Simulation summary

Within HSE06, with the vacuum from r²SCAN+rVV10, the (110) surface plane of cubic ZrPtGe [No. 216] is found to have a surface IP (HSE06) of 4.53 eV and a surface HSE06 electron affinity of 2.94 eV.
The (100) surface plane of tetragonal ZnSbO₂Br [No. 99] was studied in HSE06, with the vacuum from r²SCAN+rVV10, where its surface IP (HSE06) equals 7.25 eV and its surface HSE06 electron affinity equals 4.28 eV.
Within HSE06, with the vacuum from r²SCAN+rVV10, the (0001) surface plane of rhombohedral CaBiO₂Cl [No. 166] is found to have a surface IP (HSE06) of 9.46 eV and a HSE06 electron affinity of the most stable surface of 6.28 eV.
Within HSE06, with the vacuum from r²SCAN+rVV10, the (0001) surface plane of trigonal Li₂PbZn₃Cl₁₂ [No. 162] is found to have a surface IP (HSE06) of 8.89 eV and a surface HSE06 electron affinity of 6.14 eV.
The (100) surface plane of tetragonal ThOSe [No. 129] was studied in HSE06, with the vacuum from r²SCAN+rVV10, where its surface IP (HSE06) equals 4.57 eV and its surface HSE06 electron affinity equals 3.00 eV.
The (001) surface plane of triclinic TaSe₂I₂ [No. 2] was studied in HSE06, with the vacuum from r²SCAN+rVV10, where its surface IP (HSE06) equals 5.19 eV and its HSE06 electron affinity of the most stable surface equals 3.63 eV.
Within HSE06, with the vacuum from r²SCAN+rVV10, the (001) surface of TlCuAl2Te4 [I-4m2] is found to have a surface IP (HSE06) of 3.85 eV and a HSE06 electron affinity of the most stable surface of 2.59 eV.
The (001) surface plane of monoclinic UO₂(SeO₃) [No. 11] was studied in HSE06, with the vacuum from r²SCAN+rVV10, where its surface IP (HSE06) equals 7.89 eV and its HSE06 electron affinity of the most stable surface equals 3.66 eV.
Within HSE06, with the vacuum from r²SCAN+rVV10, the (001) surface plane of triclinic CdAlCl₄ [No. 2] is found to have a surface IP (HSE06) of 6.82 eV and a HSE06 electron affinity of the most stable surface of 2.99 eV.
Within HSE06, with the vacuum from r²SCAN+rVV10, the (110) surface plane of chalcopyrite CuInTe₂ (against: TiO2) is found to have a surface IP (HSE06) of 5.14 eV and a surface HSE06 electron affinity of 4.12 eV.
Within HSE06, with the vacuum from r²SCAN+rVV10, the (110) surface plane of tetragonal AgCuAl₂Te₄ [No. 82] is found to have a surface IP (HSE06) of 5.54 eV and a HSE06 electron affinity of the most stable surface of 3.22 eV.